Sr3Ag2Ga4 (C2/m, No. 12) | r²SCAN | elastic constant C11 75.0 GPa | elastic constant C12 38.8 GPa | elastic constant C13 16.7 GPa | elastic constant C22 84.3 GPa | elastic constant C23 36.6 GPa | elastic constant C33 72.7 GPa
Ba2RhAu (P21/m) | r²SCAN | elastic constant C44 13.4 GPa | elastic constant C55 13.7 GPa | elastic constant C66 16.5 GPa | elastic constant C15 4.2 GPa | elastic constant C25 -1.8 GPa | elastic constant C35 1.3 GPa
C4H3AgN2O (P21/c, No. 14) | r2SCAN+rVV10 | elastic constant C46 -0.8 GPa
MnAs2O7 (P21, No. 4) | r2SCAN+U | elastic constant C46 -26.9 GPa
Dy3Ni7B2 (P63/mmc, No. 194) | r²SCAN | elastic constant C11 255 GPa | elastic constant C12 97.9 GPa | elastic constant C13 96.7 GPa | elastic constant C33 270 GPa | elastic constant C44 68.1 GPa
ScMgAl2 (P4/mmm, No. 123) | r²SCAN | elastic constant C11 150 GPa | elastic constant C12 26.3 GPa | elastic constant C13 44.9 GPa | elastic constant C33 148 GPa | elastic constant C44 75.7 GPa | elastic constant C66 72.6 GPa
PbVO3Cl (Pnma, No. 62) | r2SCAN+rVV10 | elastic constant C11 77.8 GPa | elastic constant C12 18.9 GPa | elastic constant C13 25.3 GPa | elastic constant C22 168 GPa | elastic constant C23 22.7 GPa | elastic constant C33 85.6 GPa
MgAlO(PO4) (P21/c, No. 14) | r²SCAN | elastic constant C11 219 GPa | elastic constant C12 60.6 GPa | elastic constant C13 75.9 GPa | elastic constant C22 167 GPa | elastic constant C23 61.1 GPa | elastic constant C33 177 GPa
LaNiIrAs2 (P4/nmm) | r²SCAN | elastic constant C11 205 GPa | elastic constant C12 103 GPa | elastic constant C13 106 GPa | elastic constant C33 212 GPa | elastic constant C44 56.5 GPa | elastic constant C66 47.9 GPa
Sr2Ir3AuGa4 (P-4m2, No. 115) | r²SCAN | elastic constant C11 149 GPa | elastic constant C12 67.7 GPa | elastic constant C13 109 GPa | elastic constant C33 162 GPa | elastic constant C44 42.3 GPa | elastic constant C66 11.3 GPa
BaAu4Si2 (Cmmm, No. 65) | r²SCAN | elastic constant C11 145 GPa | elastic constant C12 65.7 GPa | elastic constant C13 37.3 GPa | elastic constant C22 96.7 GPa | elastic constant C23 58.4 GPa | elastic constant C33 135 GPa
Sc4Se3S2 (C2/m, No. 12) | r²SCAN | elastic constant C46 -8.9 GPa
Cu7Ag2 (I4/mmm, No. 139) | r²SCAN | elastic constant C11 179 GPa | elastic constant C12 105 GPa | elastic constant C13 140 GPa | elastic constant C33 143 GPa | elastic constant C44 75.0 GPa | elastic constant C66 56.9 GPa
Cr3Fe2Si2 (R3m, No. 160) | r²SCAN | elastic constant C11 336 GPa | elastic constant C12 95.3 GPa | elastic constant C13 54.3 GPa | elastic constant C33 365 GPa | elastic constant C44 118 GPa | elastic constant C14 18.2 GPa
AgHfO(PO4) (C2/c, No. 15) | r²SCAN | elastic constant C11 111 GPa | elastic constant C12 83.1 GPa | elastic constant C13 50.1 GPa | elastic constant C22 271 GPa | elastic constant C23 101 GPa | elastic constant C33 179 GPa
TiPdPt4 (Cmmm) | r²SCAN | elastic constant C44 93.3 GPa | elastic constant C55 136 GPa | elastic constant C66 113 GPa